We ran DFT (LDA) on Zr2GeC MAX phase (space group #194) and found that its conventional cell volume (Z = 2) is 126.2 Å³.

We ran HSEsol on PdMg7Ag16Si8Se32 (space group #8) and found that its conventional cell volume (128 atoms) is 3096 Å³ and its volume per atom is 24.19 Å³.

When Sr3LaMnCrO8 (space group Amm2) is calculated with r²SCAN+U, the conventional cell volume (28 atoms) is 365.4 Å³ and the volume per atom is 13.05 Å³.

We ran DFT (LDA) on Nb2PbSrO6 (space group #225) and found that its conventional cell volume (Z = 4) is 512.6 Å³.

We ran DFT-PBEsol on AgPt4 (space group #12) and found that its conventional cell volume (10 atoms) is 152.6 Å³ and its volume per atom is 15.26 Å³.

When LiB6C (space group #12) is calculated with DFT-r2SCAN, the conventional cell volume (Z = 4) is 231.7 Å³.

When AlBN2 (space group #156) is calculated with DFT (LDA), the conventional cell volume is 31.93 Å³, the number of atoms in the cell is 4 and the volume per atom is 7.983 Å³.

We ran DFT-PBEsol on ZrTaMo2Ge2 (space group P4mm) and found that its conventional cell volume (6 atoms) is 99.19 Å³.

We ran DFT-r2SCAN on Bi4TlSb3I22 (space group #2) and found that its conventional cell volume is 1389 Å³ and its number of atoms in the cell is 30.

We ran DFT-PBEsol on 2H-GaCuO2 (space group #194) and found that its conventional cell volume is 87.19 Å³ and its number of formula units Z is 2.

When Co3CaAs8O16 (space group #10) is calculated with DFT-r2SCAN, the conventional cell volume (56 atoms) is 828.2 Å³.

When NiCoFeMn (space group #216) is calculated with DFT-r2SCAN, the conventional cell volume (16 atoms) is 190.9 Å³.